Computed values

compound & space group & method & remark & heat of formation [eV/atom] & expt. \\
\hline
chromium silicide (Cr$_{5}$Si$_{3}$) & I4/mcm & revPBE+D3 & - & -0.45 & formation enthalpy -279.6 kJ/mol, or -0.36223 eV/atom (298.15 K) \\
W-Pd-Pt compound WPd$_{2}$Pt & P4mm & DFT-r2SCAN & - & -0.14 & - \\
erbium hafnium sulfide (Er$_{2}$HfS$_{5}$) & Pnma & DFT-r2SCAN & - & -2.16 & - \\
Mo9O23F8 & Cm & r2SCAN+U+rVV10 & - & -2.07 & - \\
magnesium nickel oxide (MgNi$_{2}$O$_{4}$) & Pnma & r2SCAN+U & - & -1.51 & - \\
aluminum vanadium oxide (AlVO$_{4}$) & I$\bar{4}$ & DFT-r2SCAN & - & -2.82 & - \\
FePdCl5 & C2/c & r2SCAN+U+rVV10 & - & -0.77 & - \\
In$_{2}$GaO$_{4}$F & Pnma & DFT-r2SCAN & - & -2.04 & - \\
ordered GaAs$_{0.4}$Sb$_{0.6}$ & R3m & DFT-HSE06 & doubtful: it includes the strain energy of another functional's geometry & -0.30 & - \\
Fe2As & P4/nmm & HSE06+D3 & - & -0.13 & - \\
Al4P3N & Pm-3m & TM & - & -0.21 & - \\
ZnIn2SnO6 & R3 & r2SCAN+rVV10 & - & -1.84 & - \\